According to r²SCAN, tetragonal LaLiSe2 in #141 has a high-frequency dielectric constant ε_∞ of 6.03.

At the r²SCAN level, triclinic Sc16O21 in #2 shows a high-frequency dielectric constant ε_∞ of 7.02, a lowest optical phonon frequency of 92 cm-1, a highest zone-centre vibrational frequency including the LO shift of 685 cm-1, a largest principal component of the Born dynamical charge on scandium of 6.42 e and a highest principal index of refraction of 2.74.